## tetragonal BiCuOSe (P4/nmm), small hole polaron
r2SCAN results
remark: no self-trapped carrier was found
energy gain upon self-trapping: 0.00 eV

## cubic ZrW₂O₈ (P2₁3), small electron polaron
r2SCAN results
energy gain upon self-trapping: 0.49 eV
energy level below the conduction band minimum: 1.47 eV
lattice deformation energy: 0.98 eV
hopping energy barrier E_hop: 0.21 eV

## triclinic Ga₇AlO₁₂ (P-1), small electron polaron
r2SCAN results
remark: no self-trapped carrier was found
energy gain upon self-trapping: 0.00 eV

## wurtzite AlSb, small electron polaron
r2SCAN+rVV10 results
remark: no self-trapped carrier was found
energy gain upon self-trapping: 0.00 eV